First-principles data

VMoP2 [Pmc21] was studied in DFT (r2SCAN), where its average Bader charge of V equals 1.18 e, its average Bader charge of Mo equals 0.79 e and its average Bader charge of P equals -0.98 e.
SnIrSc₂ [P4/mmm, No. 123] was studied in DFT (r2SCAN), where its density of states at the Fermi level with spin-orbit coupling equals 0.57 per eV per atom.